DFT results

| Formula | Symmetry | System | Method | Remark | Result |
|---|---|---|---|---|---|
| Ca2Ni4Sn3Ge | P-4m2 | - | DFT (r2SCAN) | - | mean Ca Bader volume 14.0 Å³; mean Ni Bader volume 17.1 Å³; mean Sn Bader volume 23.9 Å³; mean Ge Bader volume 20.5 Å³ |
| Cd3BeS2Te2 | R3m | - | optB86b-vdW | doubtful: it includes the strain energy of another functional's geometry | enthalpy of formation -0.5 eV/atom |
| rhombohedral GeTe(11-20)/tetragonal CuGaSe2(101) junction | - | - | r²SCAN+rVV10 with HSE06 band edges | - | VBO (GeTe − CuGaSe2) 0.751 eV; CBO (GeTe − CuGaSe2) 0.0927 eV |
| Ca2AuGa4Al3 | P-4m2, #115 | - | DFT (r2SCAN) | - | enthalpy of formation -0.4 eV/atom |
| 2D heterostructure PtSTe/TiNBr | - | - | r²SCAN+rVV10 with HSE06 band edges | unreliable, as it has next to no gap | CBO (PtSTe − TiNBr) 0.860 eV |
| Er3Cu4Si4 | Immm, #71 | - | DFT (r2SCAN) | - | L* value 74; a* (CIELAB colour) 3; CIE 1976 b* coordinate 0.00; C* (CIELAB color) 3 |
| ordered Hf0.8Zr0.2C | I4/m, #87 | - | MACE-MPA-0 (machine-learned potential) | - | enthalpy of formation -1.0 eV/atom |
| C11H12FIN4O3 | P1, #1 | - | HSE06+D3 | - | computed band-gap energy 4.0 eV |
| Ba2GaGe | P2_1/m, #11 | - | DFT (r2SCAN) | - | shortest Ga–Ge distance 2.67 Å; shortest Ba–Ge distance 3.45 Å |
| hexagonal antiperovskite Ba3BiN | - | - | r²SCAN + SOC | The undoped crystal's own electrons and holes change the coefficient by 10 μV/K or more up to 10¹⁸ per cm³ at 900 K, and the second set's often at heavier doping and lower temperature too. Those values hang on the gap, and on giving electrons and holes the same relaxation time. r2SCAN usually makes a gap too narrow. HSE06 gives these bands a gap of 0.99 eV | intrinsic Saa(600 K) 108 μV/K; intrinsic Saa(900 K) 68 μV/K; thermoelectric power of the undoped crystal parallel to the c axis at 600 K 349 μV/K; thermoelectric power of the undoped crystal parallel to the c axis at 900 K 147 μV/K |
| orthorhombic CaCl2(110)/tetragonal InGaSb2(112) [zincblende (110)] junction | - | - | r²SCAN+rVV10 with HSE06 band edges | - | VBO (CaCl2 − InGaSb2) -3.94 eV; CBO (CaCl2 − InGaSb2) 2.99 eV |
| V2FeCo9 | P4/mmm, #123 | - | r²SCAN + SOC | - | mL(V) with spins along the c direction -0.017 μ_B; orbital magnetic moment of vanadium with spins along the a axis -0.018 μ_B |
| NaHg2AcF8 | P2/m | - | r²SCAN shifted to the HSE06 gap | - | long-wavelength limit of the optical refractive index n∞ 1.61; optical permittivity ε_opt 2.58; refractive index at 589 nm 1.63; birefringence in the long-wavelength limit 0.031; 589 nm birefringence 0.034; νd 46 |
| Y3RhPt2Zn2Sn | Amm2 | - | DFT (r2SCAN) | - | compression modulus 111 GPa |
| RaAu2Cl6 | Immm, #71 | - | DFT (PBEsol) | - | cell length a 5.085 Å; b lattice parameter 6.152 Å; unit cell dimension c 15.81 Å; ρ 5.589 g/cm3; mean nearest-neighbour distance 2.448 Å |
| clinobarylite (BaBe2Si2O7) | - | V_O center, at (0.13, 0.73, 0.86) on the 4b Wyckoff position | r²SCAN with HSE06 band edges | further charges may be stable | transition level (0/2+) above Ev 3.63 eV; transition level (0/2+) below Ec 4.01 eV |
| PtZrSe3Te | P3m1, #156 | - | rev-vdW-DF2 | - | electronic density of states near the Fermi level (within about 0.2 eV) 0.188 states/eV per atom; GH 24.98 GPa; Young's modulus (Voigt–Reuss–Hill average) 61.18 GPa; C11 118.2 GPa; C12 31.33 GPa; C13 18.75 GPa |
| Ra2VSi2O8 | P4bm, #100 | - | r²SCAN+U | - | EFG Vzz (Ra) -31.7 ×10²¹ V/m²; electric field gradient asymmetry η at the radium nucleus 0.09; EFG Vzz (V) 10.4 ×10²¹ V/m²; electric field gradient asymmetry η at the vanadium nucleus 0.00; V NQCC (absolute value) 13.1 MHz; max. NQR freq. (V) 2.81 MHz |
| Mo3Rh4 | Immm, #71 | - | DFT (r2SCAN) | 56% if the elements aren't told apart | area fraction of the dominant facet family in the Wulff shape 33.2 % |
| Nb2Pd9Bi | P4/mmm, #123 | V_Nb^× center, 24-site supercell | r²SCAN-L | - | electronic density of states near the Fermi level (within about 0.4 eV) 0.482 states/eV per atom |
| Hf4Co3Rh | R-3m, #166 | - | DFT (r2SCAN) | - | elastic stiffness constant C11 266 GPa; elastic stiffness constant C12 109 GPa; elastic stiffness constant C13 109 GPa; elastic stiffness constant C33 263 GPa; elastic stiffness constant C44 80.1 GPa; elastic stiffness constant C14 2.3 GPa |
| Pb4SSe2Te | P2/m | - | hybrid DFT (HSE06) | - | cell length a 7.612 Å; b lattice parameter 4.395 Å; unit cell dimension c 7.611 Å; ρ 7.931 g/cm3; mean nearest-neighbour distance 3.075 Å |
| TiWO4 | Cmmm, #65 | - | hybrid DFT (HSE06) | - | computed minimum vertical gap between the valence and conduction bands 0.54 eV |
| Pt4Cu5Ge | P-1, #2 | - | DFT (r2SCAN) | - | occupation n_5d per Pt atom 9.1; barycentre of the filled part of the Pt 5d band referenced to the Fermi energy -3.48 eV; occupation n_3d per Cu atom 9.8; barycentre of the filled part of the Cu 3d band referenced to the Fermi energy -2.64 eV; occupation n_4s per Ge atom 1.5; barycentre of the filled part of the Ge 4s band referenced to the Fermi energy -9.81 eV |
| Li3Zn2Sn4 | P6_3/mmc, #194 | - | DFT (r2SCAN) | - | ρλ figure of merit along the worst transport axis 49.4 ×10⁻¹⁶ Ω m² |
| CoSnS | P2_1/c, #14 | - | DFT (r2SCAN) | - | rms vibrational amplitude of cobalt along a single axis at T = 298 K 0.061 Å; rms vibrational amplitude of tin along a single axis at T = 298 K 0.070 Å; rms vibrational amplitude of sulfur along a single axis at T = 298 K 0.066 Å |
| CuScAs2O7 | C2, #5 | - | r²SCAN + SOC | The undoped crystal's own electrons and holes change the coefficient by 10 μV/K or more up to 10¹⁹ per cm³ at 600 K and up to 10²⁰ at 900 K, and the second set's often at heavier doping and lower temperature too. Those values, of which some even have their sign reversed, hang on the gap, and on giving electrons and holes the same relaxation time. r2SCAN usually makes a gap too narrow. HSE06 gives these bands a gap of 2.11 eV; The holes are so heavy that they may hop rather than move in bands, which the calculation assumes | thermoelectric power of the undoped crystal along its lowest-resistivity direction at 600 K -385 μV/K; thermoelectric power of the undoped crystal along its lowest-resistivity direction at 900 K -286 μV/K; Seebeck coefficient S of the undoped material at 600 K along the axis of second-highest conductivity -477 μV/K; Seebeck coefficient S of the undoped material at 900 K along the axis of second-highest conductivity -334 μV/K; Seebeck coefficient α without doping (third most conductive axis, T = 600 K) -394 μV/K; Seebeck coefficient α without doping (third most conductive axis, T = 900 K) -287 μV/K |
| AgCo2NiF8 | Cmmm | - | SevenNet-0 (machine-learned potential) | not the ground state | softest optical mode frequency at q = 0 (negative if unstable) 53.35 cm-1 |
| Gd2MgGe2 | P4/mbm, #127 | - | DFT (r2SCAN) | - | compression modulus 75 GPa |
| CaPt2Zn2 | I4/mmm | - | r²SCAN+rVV10 | - | ρ 10.19 g/cm3; decomposition energy (negative if stable) 58 meV/atom; cohesion energy 4.28 eV/atom; total DOS at the Fermi energy 0.33 per eV per atom |
| Sm(HCO2)3 | R3m, #160 | - | DFT (r2SCAN) | - | rms vibrational amplitude of samarium along a single axis at T = 0 K 0.032 Å; rms vibrational amplitude of hydrogen along a single axis at T = 0 K 0.148 Å; rms vibrational amplitude of carbon along a single axis at T = 0 K 0.062 Å; rms vibrational amplitude of oxygen along a single axis at T = 0 K 0.065 Å |
| cubic Nb3Sn(111)/trigonal MgBe2N2(0001) | - | - | r²SCAN+rVV10 | - | shortest interfacial contact distance 2.20 Å; interface dipole 1.07 eV |